First-principles data

PET-MAD-S 1.6+D3(BJ) (machine-learned potential) run on Ca4TeSeF4 (space group Cmmm) finished: B_0 = 62 GPa
DFT (PBEsol) run on Ga2SeTeS (space group Cc) finished: B_0 = 32 GPa
r2SCAN meta-GGA run on Ca2Rh3Ir3B4 (space group P2/m) finished: B_0 = 224 GPa
r2SCAN+U run on V7O12 (space group R3c) finished: B_0 = 171 GPa
r2SCAN meta-GGA run on KAlH4 (space group P4/mmm) finished: B_0 = 36 GPa
r2SCAN meta-GGA run on Pd8Te (space group No. 139) finished: B_0 = 170 GPa
r2SCAN meta-GGA run on NbVAl6 (space group No. 123) finished: B_0 = 134 GPa
r2SCAN+rVV10 run on CsHoTe2 (space group No. 194) finished: B_0 = 32 GPa
HSE06+D3(BJ) run on C4H4Cl2HgN2 (space group No. 15) finished: B_0 = 15 GPa
r2SCAN meta-GGA run on LiLaTh2N4 (space group No. 63) finished: B_0 = 125 GPa
MACE-MPA-0 (machine-learned potential) run on TiIrCo4 (space group F-43m) finished: B_0 = 209 GPa
r2SCAN meta-GGA run on InAsO4 (space group I41/amd) finished: B_0 = 153 GPa
r2SCAN meta-GGA run on Ca5MnS6 (space group No. 12) finished: B_0 = 64 GPa
r2SCAN+rVV10 run on YGaI (space group No. 164) finished: B_0 = 34 GPa
DFT-LDA run on inverse spinel nickel ferrite (space group No. 74) finished: B_0 = 233 GPa [measured: NiFe2O4 (trevorite, Fd-3m): bulk modulus 182.3 GPa (adiabatic, ultrasonic)]
r2SCAN meta-GGA run on SrZnSi (space group No. 194) finished: B_0 = 55 GPa
PET-OMat-S (machine-learned potential) run on Al8N5P3 (space group No. 156) finished: B_0 = 123 GPa
r2SCAN meta-GGA run on Zr2Ru6C (space group No. 225) finished: B_0 = 260 GPa
MACE-MPA-0 (machine-learned potential) run on MgScTa (space group No. 107), lattice parameters set to MgScZr values finished: B_0 = 45 GPa
r2SCAN meta-GGA run on MgCu2Ag (space group No. 59) finished: B_0 = 101 GPa
HISS run on RuNiCuGa (space group No. 216) finished: B_0 = 210 GPa
Stillinger-Weber (force field) run on ordered CdSe0.5S0.5 (space group No. 156), SL with (m, n) = (2, 2) finished: B_0 = 57 GPa
r2SCAN+rVV10 run on MnFeGa2 (space group No. 139) finished: B_0 = 126 GPa
r2SCAN meta-GGA run on Ba4Cu3O6Se (space group Im-3m) finished: B_0 = 98 GPa